{"formula": "Na2HgSnS4", "sg": "I-4", "case": "element: Sn", "xc": "r2SCAN+rVV10", "range of ¹¹⁹Sn Mössbauer isomer shifts across sites [mm/s]": 0.00, "¹¹⁹Sn QS [mm/s]": 0.47}